According to r²SCAN+rVV10, C19H13ClO2 [P21, No. 4] has an electron effective mass along b of 7.0 m0 and an electron effective mass me* at 15° from c of 27 m0.
At the r²SCAN level, K3Pt2O4 [Cmcm] shows a bulk elastic modulus of 44 GPa.
According to PBE0, a neutral Sc vacancy in ScCr2AlO6 [R3] (40-atom cell) has a calculated occupied-unoccupied gap of 2.022 eV, a net spin magnetic moment per cell of 21 μB and a maximum atom-resolved spin moment of 2.639 μB.
According to HSE06, Ba3NiO4 [R-3c] (+2.4% uniaxial strain along [11-20]) has a calculated electronic band gap of 3.51 eV.
At the r²SCAN level, CrZn15 [P-6m2, No. 187] shows a modulus of elasticity in shear of 37.8 GPa, a Young's modulus (Y) of 100 GPa, a Poisson's coefficient ν of 0.32, a crystal density of 7.59 g/cm^3, an inverse volume compressibility of 94.3 GPa and a universal anisotropy index A^U of 0.02.
According to a learned potential, on a structure that the potential relaxed and DFT didn't, Bi2Re3O9 [I23, No. 197] has a volume after relaxation with a machine-learning interatomic potential instead of DFT of 13.04 Å3/atom, an E_f (MLIP energy and geometry, not DFT-relaxed) of -1.324 eV per atom and an energy relative to competing phases from a machine-learning potential, on a geometry optimized with the potential but not with DFT of 135 meV atom⁻¹.
At the r²SCAN with spin–orbit coupling level, holes in RhBO3 [R-3c] (remark: The undoped crystal's own electrons and holes change the coefficient by 10 μV/K or more up to 10¹⁸ per cm³ at 900 K, and the second set's often at heavier doping and lower temperature too. Those values hang on the gap, and on giving electrons and holes the same relaxation time. r2SCAN usually makes a gap too narrow. HSE06 gives these bands a gap of 3.13 eV) shows a (PF/τ)_max (300 K) of 31 ×10¹⁰ W/(m K² s), a (PF/τ)_max (600 K) of 40 ×10¹⁰ W/(m K² s) and a (PF/τ)_max (900 K) of 43 ×10¹⁰ W/(m K² s).
At the r²SCAN+U level, CsLiPuO3 [P21/m, No. 11] shows a formation enthalpy of -2.66 eV per atom.
At the MS1 level, Al6NP4As [P3m1, No. 156] shows a volume per atom of 19.3 Å3/atom.
According to r²SCAN, Pd2PtSn4 [C2/m, No. 12] has a bulk elastic modulus of 96 GPa.
According to r²SCAN, CuCdAlS3 [Cm] has a calculated electronic band gap of 1.09 eV.
According to r²SCAN+rVV10, CsSrCuBr4 [P21/m, No. 11] has a formation enthalpy of -1.74 eV per atom.
At the r²SCAN level, V3Pt in contact with germanium(110) shows an interfacial energy σ of 0.86 J/m².
According to r²SCAN, CuPtGaO4 [Imma, No. 74] has a ratio of bulk modulus to shear modulus of 2.69, a longitudinal wave speed cL of 5.55 km s⁻¹, a shear wave velocity of 2.76 km s⁻¹, an average sound velocity of 3.10 km s⁻¹, a Debye temperature of 415 K and a minimum lattice thermal conductivity κ_min of 1.2 W m-1 K-1.
According to r²SCAN, Sr2Pt3O8 [R-3m] has a cv at 298 K of 0.275 J/g·K.
According to PBEsol, CoNi2ZnN [P4/mmm, No. 123] has an ωp for majority-spin electrons of 2.6 eV, a majority-spin density of states at the Fermi level of 0.21 per eV per atom, a λep for majority-spin carriers of 0.69, an electron–phonon transport coupling constant λtr for majority-spin carriers of 0.57, a spin-resolved plasma frequency (minority channel) of 1.9 eV and a minority-spin density of states at the Fermi level of 0.45 per eV per atom.